{"formula": "KSb", "sg": "P21/c, monoclinic", "case": "point defect V_K, 4e site at (0.24, 0.67, 0.53), most favorable growth conditions for the defect", "xc": "r2SCAN+rVV10 with HSE06 band edges", "remark": "further charges may be stable", "E_form at the VBM (q = 0) [eV]": 1.02, "E_form at the VBM (q = -1) [eV]": 1.11}
{"formula": "Ag2GeO3", "sg": "P212121, orthorhombic", "case": "point defect F_O, 4a site (0.15, 0.92, 0.96), in equilibrium with the host's decomposition products", "xc": "r2SCAN with HSE06 band edges", "E_form at the VBM (q = 0) [eV]": 1.39}
{"formula": "GaN", "case": "point defect Ru_i, in the growth limit that most favours this defect", "xc": "r2SCAN with HSE06 band edges", "E_form at the VBM (q = +4) [eV]": 4.34, "E_form at the VBM (q = +3) [eV]": 4.17, "E_form at the VBM (q = +2) [eV]": 4.32, "E_form at the VBM (q = +1) [eV]": 6.73, "E_form at the VBM (q = 0) [eV]": 9.32, "E_form at the VBM (q = -1) [eV]": 12.52}
{"formula": "BS2", "sg": "P21/c, monoclinic", "case": "point defect Se_S, 4e site at (0.39, 0.74, 0.78), most favorable growth conditions for the defect", "xc": "r2SCAN+rVV10 with HSE06 band edges", "E_form at the VBM (q = 0) [eV]": 0.03, "E_form at the VBM (q = -1) [eV]": 3.17}
{"formula": "HP2-SiS2", "case": "point defect V_Si, 4e site at (0.06, 0.14, 0.34), most favorable growth conditions for the defect", "xc": "r2SCAN with HSE06 band edges", "E_form at the VBM (q = -4) [eV]": 15.63}
{"formula": "KC3O4N3", "sg": "C2/m, monoclinic", "case": "point defect F_O, chemical potentials from equilibrium with the compound's decomposition products, position 8j, (x, y, z) = (0.19, 0.25, 0.69)", "xc": "r2SCAN with HSE06 band edges", "remark": "further charges may be stable", "E_form at the VBM (q = +1) [eV]": 0.68, "E_form at the VBM (q = -1) [eV]": 2.31}
{"formula": "sulvanite NbCu3Te4", "case": "vanadium incorporated on the niobium sublattice, in the growth limit that most favours this defect", "xc": "r2SCAN+rVV10 with HSE06 band edges", "E_form at the VBM (q = 0) [eV]": 0.02, "E_form at the VBM (q = -1) [eV]": 1.34, "E_form at the VBM (q = -2) [eV]": 2.97}
{"formula": "SbAs3Se6", "sg": "P21/m, monoclinic", "case": "point defect Te_Sb, in the growth limit that most favours this defect", "xc": "r2SCAN+rVV10 with HSE06 band edges", "E_form at the VBM (q = +1) [eV]": -0.10, "E_form at the VBM (q = 0) [eV]": 0.57, "E_form at the VBM (q = -1) [eV]": 0.74}
{"formula": "CdErCsTe3", "sg": "Cmcm, orthorhombic", "case": "point defect H_i, in the growth limit that most favours this defect", "xc": "r2SCAN+rVV10 with HSE06 band edges", "remark": "further charges may be stable", "E_form at the VBM (q = +1) [eV]": 1.04, "E_form at the VBM (q = -1) [eV]": 2.92}
{"formula": "geikielite (TiMgO3)", "sg": "R-3, rhombohedral", "case": "point defect Cl_O, in the growth limit that most favours this defect", "xc": "r2SCAN with HSE06 band edges", "remark": "further charges may be stable", "E_form at the VBM (q = +1) [eV]": -1.89, "E_form at the VBM (q = 0) [eV]": 2.16}
{"formula": "Ruddlesden-Popper TiSr2O4", "sg": "I4/mmm, tetragonal", "case": "point defect V_Sr, in the growth limit that most favours this defect", "xc": "r2SCAN with HSE06 band edges", "E_form at the VBM (q = +3) [eV]": 1.52, "E_form at the VBM (q = +1) [eV]": 2.83, "E_form at the VBM (q = -2) [eV]": 5.55}
{"formula": "Ta4Ag2O11", "sg": "R-3c, rhombohedral", "case": "point defect Ag_i, in equilibrium with the host's decomposition products", "xc": "r2SCAN with HSE06 band edges", "E_form at the VBM (q = +1) [eV]": -0.55, "E_form at the VBM (q = -1) [eV]": 6.97}
{"formula": "HgCdTe2", "sg": "P-4m2", "case": "interstitial H, in the growth that favours it most", "xc": "r2SCAN+rVV10 with HSE06 band edges", "E_form at the VBM (q = +1) [eV]": 1.07, "E_form at the VBM (q = 0) [eV]": 1.79, "E_form at the VBM (q = -1) [eV]": 3.04}
{"formula": "ZrRhNaO4", "sg": "Imma, orthorhombic", "case": "point defect N_O, Wyck. 8h, x/a = 0, y/b = 0.05, z/c = 0.25, allowed chemical potentials that minimize the defect's E_f", "xc": "r2SCAN with HSE06 band edges", "E_form at the VBM (q = +1) [eV]": 1.81, "E_form at the VBM (q = 0) [eV]": 2.65, "E_form at the VBM (q = -1) [eV]": 4.45}
{"formula": "Ga2SrO4", "sg": "P21, monoclinic", "case": "point defect Si_Ga, Wyck. 2a, frac. coords. 0.22 0.67 0.72, most defect-favoring growth limit", "xc": "r2SCAN with HSE06 band edges", "E_form at the VBM (q = +1) [eV]": -3.06, "E_form at the VBM (q = 0) [eV]": 1.69, "E_form at the VBM (q = -1) [eV]": 6.95}
{"formula": "stannite Cu2ZnSiS4", "sg": "I-42m", "case": "Zn on Cu's site, in the growth that favours it most", "xc": "r2SCAN with HSE06 band edges", "remark": "further charges may be stable", "E_form at the VBM (q = +1) [eV]": -0.45}
{"formula": "Sc2SeS2", "sg": "Immm, orthorhombic", "case": "point defect V_Sc, in the growth limit that most favours this defect", "xc": "r2SCAN with HSE06 band edges", "remark": "further charges may be stable", "E_form at the VBM (q = +3) [eV]": 1.76, "E_form at the VBM (q = +1) [eV]": 2.40, "E_form at the VBM (q = 0) [eV]": 3.55, "E_form at the VBM (q = -1) [eV]": 3.93, "E_form at the VBM (q = -3) [eV]": 5.34}
{"formula": "HfGeO4", "sg": "I41/a", "case": "interstitial O, in the growth that favours it most", "xc": "r2SCAN with HSE06 band edges", "E_form at the VBM (q = +2) [eV]": 1.85, "E_form at the VBM (q = +1) [eV]": 2.51, "E_form at the VBM (q = 0) [eV]": 3.55, "E_form at the VBM (q = -1) [eV]": 7.04, "E_form at the VBM (q = -2) [eV]": 9.31}
{"formula": "CaSb10O10S6", "sg": "C2/c, monoclinic", "case": "point defect Sn_Sb, 8f (0.23, 0.41, 0.13), growth conditions giving the lowest defect formation energy", "xc": "r2SCAN with HSE06 band edges", "remark": "further charges may be stable; The perfect crystal gains by a distortion that a defect or a carrier set off in another calculation, so it is probably unstable at 0 K, and these numbers are for the undistorted form", "E_form at the VBM (q = +1) [eV]": 0.18, "E_form at the VBM (q = -1) [eV]": 1.85}
{"formula": "SbP5O14", "sg": "Pnma, orthorhombic", "case": "point defect N_O, 8d site (0.12, 0.5, 0.68), growth conditions most favorable to the defect", "xc": "r2SCAN with HSE06 band edges", "remark": "further charges may be stable", "E_form at the VBM (q = 0) [eV]": 2.46, "E_form at the VBM (q = -1) [eV]": 3.63}
{"formula": "CuPt-ordered Ga2AsP", "case": "point defect Mg_Ga, Wyck. 3a, frac. coords. 0 0 0.5, most defect-favoring growth limit", "xc": "r2SCAN with HSE06 band edges", "E_form at the VBM (q = 0) [eV]": 1.02, "E_form at the VBM (q = -1) [eV]": 1.06}
{"formula": "BiAgSCl2", "sg": "Cmcm, orthorhombic", "case": "point defect Pb_Bi, in the growth limit that most favours this defect", "xc": "r2SCAN with HSE06 band edges", "remark": "further charges may be stable", "E_form at the VBM (q = -1) [eV]": 1.12}
{"formula": "Ba2TiS4", "sg": "P21/m", "case": "Nb on Ti's site, in the growth that favours it most", "xc": "r2SCAN+rVV10 with HSE06 band edges", "remark": "further charges may be stable", "E_form at the VBM (q = +1) [eV]": -1.31, "E_form at the VBM (q = 0) [eV]": 1.15}
{"formula": "Al4SiO8", "sg": "C2/m, monoclinic", "case": "point defect V_O, 4i, frac. coords. 0.36 0 0.54, growth conditions minimizing the defect's E_form", "xc": "r2SCAN with HSE06 band edges", "remark": "further charges may be stable", "E_form at the VBM (q = +2) [eV]": -4.50, "E_form at the VBM (q = +1) [eV]": -0.59, "E_form at the VBM (q = 0) [eV]": 2.76}
{"formula": "SnMgCu2Te4", "sg": "I-4, tetragonal", "case": "point defect F_Te, in the growth limit that most favours this defect", "xc": "r2SCAN+rVV10 with HSE06 band edges", "remark": "further charges may be stable", "E_form at the VBM (q = +1) [eV]": 2.08, "E_form at the VBM (q = 0) [eV]": 2.43, "E_form at the VBM (q = -1) [eV]": 2.67}
{"formula": "hexagonal BaTiO3", "sg": "P63/mmc", "case": "interstitial Ti, in the growth that favours it most", "xc": "r2SCAN with HSE06 band edges", "remark": "further charges may be stable; The perfect crystal gains by a distortion that a defect or a carrier set off in another calculation, so it is probably unstable at 0 K, and these numbers are for the undistorted form", "E_form at the VBM (q = +3) [eV]": -5.88}
{"formula": "VSr2N3", "sg": "C2/c, monoclinic", "case": "interstitial vanadium, in the growth limit that most favours this defect", "xc": "r2SCAN with HSE06 band edges", "E_form at the VBM (q = +5) [eV]": -4.08, "E_form at the VBM (q = +4) [eV]": -3.01, "E_form at the VBM (q = +3) [eV]": -1.56}
{"formula": "InGeSe", "sg": "R-3m, rhombohedral", "case": "point defect Br_Se, in the growth limit that most favours this defect", "xc": "r2SCAN+rVV10 with HSE06 band edges", "E_form at the VBM (q = +1) [eV]": 0.23, "E_form at the VBM (q = 0) [eV]": 0.96, "E_form at the VBM (q = -1) [eV]": 2.18}
{"formula": "4H-SiC", "sg": "P63mc", "case": "interstitial Mg, in the growth that favours it most", "xc": "r2SCAN with HSE06 band edges", "remark": "further charges may be stable", "E_form at the VBM (q = +2) [eV]": 1.99, "E_form at the VBM (q = +1) [eV]": 4.94, "E_form at the VBM (q = 0) [eV]": 8.04}
{"formula": "Hf2CuLaN4", "sg": "Cmcm, orthorhombic", "case": "point defect V_La, in equilibrium with the host's decomposition products", "xc": "r2SCAN with HSE06 band edges", "E_form at the VBM (q = +1) [eV]": 3.76, "E_form at the VBM (q = -2) [eV]": 4.32, "E_form at the VBM (q = -3) [eV]": 4.99}
{"formula": "Pb2ZrTiO6", "sg": "R3m, rhombohedral", "case": "Ce replacing Pb, site 3a at 0 0 0.5, in the growth that favours it most", "xc": "r2SCAN with HSE06 band edges", "remark": "further charges may be stable", "E_form at the VBM (q = +2) [eV]": -3.27, "E_form at the VBM (q = +1) [eV]": -1.65}
{"formula": "Y3CuGeS7", "sg": "P63", "case": "Y vacancy, in the growth that favours it most", "xc": "r2SCAN with HSE06 band edges", "E_form at the VBM (q = +3) [eV]": 1.89, "E_form at the VBM (q = +1) [eV]": 2.06, "E_form at the VBM (q = -2) [eV]": 3.96, "E_form at the VBM (q = -3) [eV]": 5.31}